Calculated properties

r2SCAN+U+rVV10 run on VMnTlCl6 (C2, monoclinic) finished: site moments (Mn) = 4.48 μB, site moments (V) = 1.77 μB
DFT-r2SCAN run on Ti6Mn5Rh (Immm) finished: site moments (Rh) = 0.09 μB